Within PET-OMat-S (machine-learned potential), MnMgS2 in P-4m2, no. 115 is found to have a unit-cell volume (4 atoms) of 90.03 Å³ and a volume per atom of 22.51 Å³.
MgScNi in I4mm was studied in PET-OMat-S (machine-learned potential), where its unit-cell volume (6 atoms) equals 107.6 Å³ and its volume per atom equals 17.94 Å³.